{"compound": "orthorhombic ZrGeTeSe₃", "space_group": "Cmc2₁", "method": "r2SCAN+rVV10", "E_exf per unit area [meV Å⁻²]": 20.3, "E_exfoliation [meV/atom]": 67, "ionisation energy of the monolayer [eV]": 5.34}
{"compound": "Y3MgC3", "space_group": "Pmma", "method": "r2SCAN+rVV10", "E_exf per unit area [meV Å⁻²]": 165.7, "E_exfoliation [meV/atom]": 297, "N(E_F) of the monolayer [per eV per atom]": 0.40, "Φ_monolayer [eV]": 4.04, "M_tot (monolayer) [μB per formula unit]": 1.12}